Compound, Symmetry, Case, Method, Remark, Result
HfPd₈Sb₂, "Immm, #71", -, r2SCAN, -, density of states at the Fermi level 0.34 per eV per atom
ClF₆Na₃Sn₂, "R3̄c, #167", "sodium-site terbium, site 12c at 0 0 0.18, in the growth that favours it most", r²SCAN with HSE06 band edges, further charges may be stable, ΔHf (EF = E_VBM + Eg/2) 1.49 eV
BiAlCrO6, P42nm, -, r2SCAN, -, ΔE_hull 158 meV per atom; cohesive energy per atom 4.88 eV per atom; theoretical density 6.71 g cm⁻³; formation energy with SOC -1.892 eV per atom
GeO₈Y₄, "Pnma, #62", at 600 K, r2SCAN, -, median mean free path of heat-carrying phonons 4.9 nm; median group velocity vg of the heat carriers 2.6 km/s; median lifetime of the phonons responsible for heat conduction 1.9 ps
AlBr₇Se, "Pc, #7", -, r²SCAN+rVV10, -, calculated smallest valence-to-conduction band separation at the same k-point 2.46 eV
Zr5RuCu4, P4/mmm, -, r2SCAN, -, imaginary part of the interband dielectric function at 0.5 eV 78; imaginary part of the interband dielectric function at 0.75 eV 65; imaginary part of the interband dielectric function at 1 eV 35; imaginary part of the interband dielectric function at 1.25 eV 24; imaginary part of the interband dielectric function at 1.5 eV 21; imaginary part of the interband dielectric function at 2 eV 17
SeTa₂, "P4/nmm, #129", "selenium-site boron, 1 in 8", rVV10, -, electronic density of states near the Fermi level (within about 0.4 eV) 0.486 states/eV per atom
Na2Mn2OSe2, I4/mmm, -, r2SCAN, -, electron effective mass in the ab plane 0.92 m_0; conduction-band effective mass along c 4.6 m_0
In₂LaMg, "Cmcm, #63", -, r2SCAN, -, abs(CQ) for Mg 1.15 MHz; maximum magnesium nuclear quadrupole resonance (NQR) frequency 0.310 MHz; Vzz(In) 5.48 ×10²¹ V/m²; asymmetry parameter of the electric field gradient at In 0.43; abs(CQ) for In 102 MHz; maximum indium nuclear quadrupole resonance (NQR) frequency 16.8 MHz
AgPdScZn, "F4̄3m, #216", -, r2SCAN, -, mean Bader atomic volume of scandium 10.5 Å3; mean Bader atomic volume of palladium 21.4 Å3; mean Bader atomic volume of silver 20.0 Å3; mean Bader atomic volume of zinc 14.4 Å3
CaFe2(SeO3)4, P1, -, r²SCAN+U, -, elastic constant C11 128 GPa; elastic constant C12 37.5 GPa; elastic constant C13 45.9 GPa; elastic constant C22 81.9 GPa; elastic constant C23 37.3 GPa; elastic constant C33 102 GPa
Li₂MnO₆Te, "C2, #5", "neutral lithium interstitial, 30-atom cell", RS-DDH, doubtful, calculated max. energy gap near EF 1.664 eV
amorphous Zr88Y12 oxide, -, -, r²SCAN+rVV10, a learned potential made the glass, mean Born effective charge (BEC) on oxygen atoms -2.59 e; mean Born effective charge (BEC) on yttrium atoms 4.02 e; mean Born effective charge (BEC) on zirconium atoms 5.16 e
Pm-3m HfRu(110) on Pnma GdGaO3(001), -, -, r²SCAN+rVV10 with HSE06 band edges, this method failed a lab check: a barrier's change between two metals on one substrate; 4f levels left out, n-type barrier height 2.01 eV; p-type barrier height 3.81 eV
GeMg₂Se₄, "Fd3̄m, #227", -, BLYP, -, minimum optical phonon frequency ω_min at the Γ point (imaginary modes negative) 39.03 1/cm
Al2VS4, P-3m1, temperature: 300, r²SCAN+rVV10, -, "four-phonon contribution to the total scattering rate of heat-carrying phonons at 300 K (BTE, r2SCAN) 8.0 %; thermal-conductivity-weighted median phonon mean free path at 300 K from r2SCAN BTE calculations 72.6 nm"
HfIr3Al2, P4/mmm, -, r2SCAN, -, intensity reflection coefficient at 450 nm 52 %; intensity reflection coefficient at 550 nm 47 %; intensity reflection coefficient at 633 nm 43 %; intensity reflection coefficient at 650 nm 42 %
Mo₂Nb₃, "I4/mmm, #139", -, r2SCAN, -, number of 4d electrons per niobium atom in filled states 4.2; Nb 4d-band center vs. EF (occupied states) -1.95 eV; number of 4d electrons per molybdenum atom in filled states 5.3; Mo 4d-band center vs. EF (occupied states) -1.94 eV
Lu3BC3, Cmcm, -, r²SCAN + spin-orbit coupling, "The undoped crystal's own electrons and holes change the coefficient by 10 μV/K or more up to 10²¹ per cm³ at 300 K, up to 10²¹ at 600 K and up to 10²¹ at 900 K, and the second set's often at heavier doping and lower temperature too. Those values, of which some even have their sign reversed, hang on the overlap, and on giving electrons and holes the same relaxation time. r2SCAN can close a real gap", σaa/τ at zero doping and T = 300 K 87 ×10¹⁸ per Ω m s; σaa/τ at zero doping and T = 600 K 88 ×10¹⁸ per Ω m s; σaa/τ at zero doping and T = 900 K 90 ×10¹⁸ per Ω m s; intrinsic electrical conductivity in the b direction divided by the relaxation time at 300 K 84 ×10¹⁸ per Ω m s; intrinsic electrical conductivity in the b direction divided by the relaxation time at 600 K 86 ×10¹⁸ per Ω m s; intrinsic electrical conductivity in the b direction divided by the relaxation time at 900 K 89 ×10¹⁸ per Ω m s
U2PdGa3, P63/mmc, (10-10) surface, r2SCAN, -, surface energy γ 1.35 J/m^2
theta-aluminum oxide, -, vacancy–magnesium defect pair (Va_Al–Mg_Al), HSE06, Mg_Al–v_Al(-4) may not be converged; Mg_Al–v_Al can rearrange into a lower defect; v_Al(-3) may not be converged, "pairing energy (> 0 is attractive) for EF = Ev + Eg/2 -0.90 eV; pairing energy (> 0 is attractive) for n-type limit, EF = Ec -0.90 eV"
strontium cobaltite, "C2/c, #15", -, r²SCAN+U, elastically unstable, elastic constant C11 158 GPa; elastic constant C12 64.5 GPa; elastic constant C13 51.4 GPa; elastic constant C22 174 GPa; elastic constant C23 40.6 GPa; elastic constant C33 307 GPa
CoCuHfSn, "F4̄3m, #216", -, r2SCAN, -, mean atoms-in-molecules (AIM) charge on Hf 1.44 e; mean atoms-in-molecules (AIM) charge on Co -0.86 e; mean atoms-in-molecules (AIM) charge on Cu -0.42 e; mean atoms-in-molecules (AIM) charge on Sn -0.16 e
Tl3Ce2YSe6, C2/m, -, r²SCAN+rVV10, -, spontaneous magnetization 0.064 T